Calculated properties

orthorhombic Nd1 Ni1 P2 (Pnma) by r²SCAN => energy of formation -1.08 eV per atom
beta-triniobium octabromide by r²SCAN+rVV10 => energy of formation -1.12 eV per atom
tetragonal In2 Rh1 Sc3 (P4/mmm) by HSE06 => energy of formation -0.76 eV per atom
double perovskite Sm<sub>2</sub>MgIrO<sub>6</sub> by r²SCAN => energy of formation -2.77 eV per atom
Hf3MoRu2 (P4/mmm) by r²SCAN => energy of formation -0.56 eV per atom
triclinic C<sub>14</sub>H<sub>16</sub>AlNS<sub>2</sub> (P-1) by r²SCAN+rVV10 => energy of formation -0.04 eV per atom
Zr2NiSb2 (P63/mmc) by r²SCAN => energy of formation -0.70 eV per atom
monoclinic O6 Pb2 Sc1 Ta1 (P2<sub>1</sub>/c) by PBEsol => energy of formation -2.43 eV per atom
tetragonal Ga3 Ir2 Rh1 (P4/mmm) by r²SCAN => energy of formation -0.53 eV per atom
tetragonal Ca1 In2 Sb1 (P4/mmm) by r²SCAN+rVV10 => energy of formation -0.50 eV per atom
GeSi4C5 (P3m1) by PBEsol => energy of formation -0.13 eV per atom
monoclinic Ba8 Pd3 Pt2 (C2/m) by r²SCAN => energy of formation -0.59 eV per atom
tetragonal Y3 Zn4 Zr1 (P4/mmm) by r²SCAN => energy of formation -0.35 eV per atom
orthorhombic O7 Sr1 Ti3 (Cmce) by r²SCAN => energy of formation -3.35 eV per atom
tetragonal Hf1 Pd2 Pt1 (P4/mmm) by MACE-MPA-0 (machine-learned potential) => energy of formation -0.96 eV per atom
tetragonal Fe1 Mg14 Mn1 O16 (P4/mmm) by r²SCAN+U => energy of formation -2.87 eV per atom
tetragonal B2 V2 Zr1 (I4/mmm) by LDA (remark: doubtful: it includes the strain energy of another functional's geometry) => energy of formation -0.66 eV per atom
tetragonal Ag1 Hf1 Pd2 (P4/mmm) by HSE06 => energy of formation -0.67 eV per atom
Zr3VRu4 (P4/mmm) by r²SCAN => energy of formation -0.56 eV per atom
tetragonal Mg5 Se1 Zn1 (P4/mmm) by r²SCAN => energy of formation -0.17 eV per atom
trigonal Cl6 Cu1 Tl2 V1 (P-3m1) by r²SCAN+U+rVV10 => energy of formation -1.20 eV per atom
zinc-blende indium bismuthide by r²SCAN+rVV10 => energy of formation -0.04 eV per atom
HfZr2TiN4 (Pmmm) by SevenNet-0 (machine-learned potential) => energy of formation -1.72 eV per atom
monoclinic Cs2 S2 Se3 (C2/m) by r²SCAN+rVV10 => energy of formation -0.68 eV per atom
FeSn2(CN)6 (P-3) by r²SCAN+rVV10 => energy of formation 0.21 eV per atom
triclinic silver(II) hexafluoroantimonate (AgSb<sub>2</sub>F<sub>12</sub>) (P-1) by HSE06+D3(BJ) => energy of formation -2.03 eV per atom
hexagonal C2 Cd1 Ge1 Ti4 (P-6m2) by WC (remark: doubtful: it includes the strain energy of another functional's geometry) => energy of formation -0.77 eV per atom
rhombohedral Hg5 Mg1 Se6 (R32) by SevenNet-l3i5 (machine-learned potential) => energy of formation -0.29 eV per atom
triclinic Ag2 Al1 F6 Pd1 (P-1) by r²SCAN => energy of formation -2.19 eV per atom
monoclinic C1 Ge6 Si2 Sn1 (Cm) by r²SCAN+SOC (remark: doubtful: it includes the strain energy of another functional's geometry) => energy of formation 0.24 eV per atom
Ba3SiCl2 (Immm) by PET-MAD-S 1.6 (machine-learned potential) => energy of formation -1.72 eV per atom
Cs2NbSCl5 (I4mm) by r²SCAN+rVV10 => energy of formation -1.94 eV per atom